With MACE-MPA-0+D3(BJ) (machine-learned potential), we obtain for PTaO$_4$ (space group Cmmm, No. 65) a volume of the unit cell of 119.7 Å³ and a number of atoms in the cell of 12.
Calculations on InGa$_4$AsPSb$_3$ (space group P1, No. 1) with r2SCAN meta-GGA yield a volume of the unit cell of 267.7 Å³ and a number of formula units Z of 1.
With r2SCAN meta-GGA, we obtain for CeIr$_2$B$_2$C (space group I4/mmm, No. 139) a volume of the unit cell of 152.5 Å³ and a number of formula units Z of 2.
Calculations on WMo5 (space group C2/m) with LAK yield a volume of the unit cell (Z = 2) of 195.8 Å³ and a volume per atom of 16.31 Å³.